Calculated properties

- Co6MgAs2P2 (Amm2, no. 38): DFT-r2SCAN plasma frequency 2.39 eV, rms Fermi velocity 2.51 ×10⁵ m/s, resistivity times mean free path 24.1 ×10⁻¹⁶ Ω m², lowest plasma frequency 1.99 eV, highest plasma frequency 2.89 eV, resistivity times mean free path along best axis 15.8 ×10⁻¹⁶ Ω m²
- Mg2CaBa2 (P21/m, no. 11): DFT-r2SCAN plasma frequency 1.73 eV, rms Fermi velocity 2.70 ×10⁵ m/s, resistivity times mean free path 48.6 ×10⁻¹⁶ Ω m², lowest plasma frequency 1.43 eV, highest plasma frequency 1.94 eV, resistivity times mean free path along best axis 38.7 ×10⁻¹⁶ Ω m²
- Al3Fe (Cmcm, no. 63): DFT-r2SCAN plasma frequency 2.98 eV, rms Fermi velocity 3.74 ×10⁵ m/s, resistivity times mean free path 21.8 ×10⁻¹⁶ Ω m², lowest plasma frequency 2.02 eV, highest plasma frequency 3.73 eV, resistivity times mean free path along best axis 14.7 ×10⁻¹⁶ Ω m²
- Al2Zn3Ag3 (C2/m, no. 12): DFT-r2SCAN plasma frequency 6.25 eV, rms Fermi velocity 10.3 ×10⁵ m/s, resistivity times mean free path 13.9 ×10⁻¹⁶ Ω m², lowest plasma frequency 5.42 eV, highest plasma frequency 7.07 eV, resistivity times mean free path along best axis 10.9 ×10⁻¹⁶ Ω m²
- Sr2Ca (C2/m): DFT-r2SCAN plasma frequency 0.95 eV, rms Fermi velocity 1.94 ×10⁵ m/s, resistivity times mean free path 120 ×10⁻¹⁶ Ω m², lowest plasma frequency 0.69 eV, highest plasma frequency 1.31 eV, resistivity times mean free path along best axis 66.9 ×10⁻¹⁶ Ω m²
- Ru2LaAsN (Cmcm, no. 63): DFT-r2SCAN plasma frequency 3.36 eV, rms Fermi velocity 3.87 ×10⁵ m/s, resistivity times mean free path 17.8 ×10⁻¹⁶ Ω m², lowest plasma frequency 2.75 eV, highest plasma frequency 3.93 eV, resistivity times mean free path along best axis 13.7 ×10⁻¹⁶ Ω m²
- RhZrY (P-62m, no. 189): DFT-r2SCAN plasma frequency 3.05 eV, rms Fermi velocity 2.75 ×10⁵ m/s, resistivity times mean free path 15.6 ×10⁻¹⁶ Ω m², lowest plasma frequency 2.67 eV, highest plasma frequency 3.68 eV, resistivity times mean free path along best axis 10.2 ×10⁻¹⁶ Ω m²
- AlRuSc (Imma, no. 74): DFT-r2SCAN plasma frequency 3.99 eV, rms Fermi velocity 4.64 ×10⁵ m/s, resistivity times mean free path 15.5 ×10⁻¹⁶ Ω m², lowest plasma frequency 2.98 eV, highest plasma frequency 4.82 eV, resistivity times mean free path along best axis 10.7 ×10⁻¹⁶ Ω m²
- PuPa2Rb2Se6 (C2/m, no. 12): r2SCAN+rVV10 plasma frequency 0.30 eV, rms Fermi velocity 0.65 ×10⁵ m/s, resistivity times mean free path 385 ×10⁻¹⁶ Ω m², lowest plasma frequency 0.12 eV, highest plasma frequency 0.40 eV, resistivity times mean free path along best axis 215 ×10⁻¹⁶ Ω m²
- Ca2Ge2Bi (Cmmm, no. 65): r2SCAN+rVV10 plasma frequency 4.37 eV, rms Fermi velocity 7.44 ×10⁵ m/s, resistivity times mean free path 20.3 ×10⁻¹⁶ Ω m², lowest plasma frequency 4.07 eV, highest plasma frequency 4.72 eV, resistivity times mean free path along best axis 17.7 ×10⁻¹⁶ Ω m²
- Cr4WV5 (P4/mmm, no. 123): DFT-r2SCAN plasma frequency 5.15 eV, rms Fermi velocity 3.91 ×10⁵ m/s, resistivity times mean free path 7.81 ×10⁻¹⁶ Ω m², lowest plasma frequency 3.04 eV, highest plasma frequency 5.92 eV, resistivity times mean free path along best axis 5.84 ×10⁻¹⁶ Ω m²
- Hf2MnPd (P4/mmm): DFT-r2SCAN plasma frequency 4.74 eV, rms Fermi velocity 5.26 ×10⁵ m/s, resistivity times mean free path 11.9 ×10⁻¹⁶ Ω m², lowest plasma frequency 4.44 eV, highest plasma frequency 5.28 eV, resistivity times mean free path along best axis 8.53 ×10⁻¹⁶ Ω m²
- RhFeLaGe2 (I-4m2, no. 119): DFT-r2SCAN plasma frequency 1.72 eV, rms Fermi velocity 2.19 ×10⁵ m/s, resistivity times mean free path 39.0 ×10⁻¹⁶ Ω m², lowest plasma frequency 1.57 eV, highest plasma frequency 1.98 eV, resistivity times mean free path along best axis 28.2 ×10⁻¹⁶ Ω m²
- Y4Ga2Sn5 (P2/m): DFT-r2SCAN plasma frequency 3.41 eV, rms Fermi velocity 6.64 ×10⁵ m/s, resistivity times mean free path 30.5 ×10⁻¹⁶ Ω m², lowest plasma frequency 2.57 eV, highest plasma frequency 4.27 eV, resistivity times mean free path along best axis 21.7 ×10⁻¹⁶ Ω m²
- InAu2RhSr8 (P2/m, no. 10): DFT-r2SCAN plasma frequency 2.00 eV, rms Fermi velocity 3.10 ×10⁵ m/s, resistivity times mean free path 41.6 ×10⁻¹⁶ Ω m², lowest plasma frequency 1.90 eV, highest plasma frequency 2.06 eV, resistivity times mean free path along best axis 37.6 ×10⁻¹⁶ Ω m²
- Zn2Ta (Fd-3m, no. 227): DFT-r2SCAN plasma frequency 4.15 eV, rms Fermi velocity 5.09 ×10⁵ m/s, resistivity times mean free path 14.9 ×10⁻¹⁶ Ω m²